Computed values

tetragonal AgPN₂ (I4̄2d), holes | r2SCAN+SOC | highest power factor normalised by the relaxation time at 300 K: 19 ×10¹⁰ W/(m K² s) | highest power factor normalised by the relaxation time at 600 K: 45 ×10¹⁰ W/(m K² s) | highest power factor normalised by the relaxation time at 900 K: 57 ×10¹⁰ W/(m K² s)
monoclinic TlNbO₄ (P2/c) | r²SCAN | bulk modulus B: 150 GPa
CaZrO (R3m) | r²SCAN (remark: the magnetic order is undecided) | max. atomic moment: 0.28 Bohr magnetons | spontaneous magnetization: 0.02 T | magnitude of the spin polarization at the Fermi level: 66 % | magnetic energy difference ΔE = E_other − EFM (lowest-energy other order): 0.0 meV per magnetic atom
tetragonal Np₂TcIr₃P₄ (P4̄m2), 193Ir Mössbauer spectrum | r²SCAN | average Mössbauer isomer shift (IS) referenced to iridium metal: 0.27 mm/s
orthorhombic SrNiRuSiGe (C222₁) | LDA (remark: doubtful: it includes the strain energy of another functional's geometry) | mixing enthalpy with respect to I4̄m2 SrNiRuGe₂ and I4̄m2 SrNiRuSi₂: -4.686 meV per atom
Zn2SiO4 (Pbca) | r²SCAN | enthalpy of formation: -2.22 eV per atom [experimental value: Zn2SiO4 (R-3): formation enthalpy = -1636.7 kJ/mol (298 K)]
tetragonal Fe₂PdAu (P4/mmm) | r2SCAN+SOC | orbital contribution to the Au magnetic moment with spins oriented along the c axis: 0.045 Bohr magnetons | m_orb(Au) for M ∥ a: 0.058 Bohr magnetons
trigonal TlNiInBr₆ (P312) | r2SCAN+U+rVV10 shifted to the HSE06 gap | RI (long-wavelength limit): 2.01 | ε∞: 4.05 | index of refraction n for 589 nm light: 2.09 | long-wavelength Δn: 0.004 | birefringence (λ = 589 nm): 0.007 | Abbe number Vd: 16
monoclinic Ag₅In₂F₁₂ (C2/m) | r²SCAN | electron effective mass mn* (density of states): 8.7 m_0 | effective density of states at the conduction band edge at 300 K: 6.5e+20 cm^-3 | splitting between the lowest CB and the next like-spin CB: 0.65 eV | hole mass: 2.0 m_0 | hole density-of-states effective mass: 6.9 m_0 | valence-band effective DOS at 300 K: 4.6e+20 cm^-3
75R-carborundum (R3m) | HSE06 | calculated electronic band gap: 2.87 eV [experimental value: SiC (α, P63mc): band gap = 3.0 eV (300 K, indirect)]
Ca2ZnRuO6 (C2/m) | r²SCAN | elastic modulus c46: 9.4 GPa
K2CaMg2Te4 (C2/m) | r²SCAN | electron effective mass: 0.25 m_0